Simulation summary

- Fe2(SeO4)3 (space group R-3): r²SCAN+U C15 1.4 GPa
- rhombohedral Sr3BiO6 (space group R-3, No. 148): r²SCAN C15 -0.7 GPa